Calculated properties

r2SCAN predicts that CErF$_2$Tb in P3m1 (remark: 4f levels left out) has a computed band gap of 1.4 eV.